Simulation summary

r2SCAN+rVV10 run on tetragonal SrTl5PbH in #129 finished: spin polarisation of the current, negative for the minority spin = 0.0 %, root-mean-square Fermi velocity = 8.81 10⁵ m/s, lowest plasma frequency of any direction = 1.07 eV, resistivity times mean free path = 18.4 10⁻¹⁶ Ω m², resistivity times mean free path, along the best axis = 12.5 10⁻¹⁶ Ω m², resistivity times mean free path, along the worst axis = 263.4 10⁻¹⁶ Ω m²